According to r²SCAN+rVV10, Ba₃SnN (barium tin nitride) (space group P6₃/mmc) has a V_zz(N) of -0.78 ×10²¹ V/m², a (V_xx − V_yy)/V_zz at the N site of 0.00, a N NQCC (absolute value) of 0.385 MHz and a highest nuclear quadrupole resonance frequency of nitrogen of 0.289 MHz. At the r²SCAN+U level, CsMnCl₃·2H₂O (space group Pcca) shows a V_zz(Cs) of -4.06 ×10²¹ V/m², a (V_xx − V_yy)/V_zz at the Cs site of 0.27, a Cs NQCC (absolute value) of 0.337 MHz, a highest nuclear quadrupole resonance frequency of cesium of 0.072 MHz, a V_zz(Mn) of 1.64 ×10²¹ V/m² and a (V_xx − V_yy)/V_zz at the Mn site of 0.25. According to r2SCAN meta-GGA, CsRb₂ZnF₆ (cesium rubidium zinc fluoride) (space group P2₁/c) has a V_zz(Cs) of -3.17 ×10²¹ V/m², a (V_xx − V_yy)/V_zz at the Cs site of 0.44, a Cs NQCC (absolute value) of 0.263 MHz, a highest nuclear quadrupole resonance frequency of cesium of 0.055 MHz, a V_zz(Rb) of -2.57 ×10²¹ V/m² and a (V_xx − V_yy)/V_zz at the Rb site of 0.95. According to r2SCAN meta-GGA, Hf₂Co₂Pt intermetallic (space group P4/mbm) has a V_zz(Hf) of 10.2 ×10²¹ V/m², a Hf NQCC (absolute value) of 831 MHz, a highest nuclear quadrupole resonance frequency of hafnium of 177 MHz and a V_zz(Co) of 3.81 ×10²¹ V/m². According to r²SCAN+rVV10, C₁₃H₁₃AgN₄O₄S (space group P-1) has a V_zz(Ag) of -15.0 ×10²¹ V/m², a (V_xx − V_yy)/V_zz at the Ag site of 0.52, a V_zz(S) of -19.8 ×10²¹ V/m², a (V_xx − V_yy)/V_zz at the S site of 0.77, a S NQCC (absolute value) of 33.2 MHz and a highest nuclear quadrupole resonance frequency of sulfur of 18.2 MHz. According to r²SCAN+U, FeSb3(PO4)4 (space group Pm) has a V_zz(Fe) of -10.3 ×10²¹ V/m² and a (V_xx − V_yy)/V_zz at the Fe site of 0.74. According to r2SCAN meta-GGA, Ag₂Zn₂Sn intermetallic (space group P4/mbm) has a V_zz(Sn) of -9.45 ×10²¹ V/m² and a (V_xx − V_yy)/V_zz at the Sn site of 0.00. At the r²SCAN+U level, Y3CrO6 (space group R-3) shows a V_zz(Y) of -6.15 ×10²¹ V/m² and a (V_xx − V_yy)/V_zz at the Y site of 0.35.